Q: What does r2SCAN+U give for LiMnO(PO4) (space group P-1)?
A: The first-neighbor distance r(P–O) is 1.53 Å, the first-neighbor distance r(Mn–O) is 1.81 Å and the first-neighbor distance r(Li–O) is 1.89 Å.

Task: estimate the r2SCAN result for Sr3MgNb2O9 (space group P-3m1).
Answer: first-neighbor distance r(Nb–O) 1.91 Å, first-neighbor distance r(Mg–O) 2.04 Å and first-neighbor distance r(Sr–O) 2.82 Å

Task: estimate the r2SCAN result for LaFeN3 (space group P-1).
Answer: shortest N–N distance 1.26 Å, first-neighbor distance r(Fe–N) 1.78 Å and first-neighbor distance r(La–N) 2.53 Å

Task: estimate the r2SCAN+rVV10 result for Ba3Pd2Bi3 (space group Cmcm).
Answer: first-neighbor distance r(Pd–Bi) 2.83 Å and first-neighbor distance r(Ba–Bi) 3.43 Å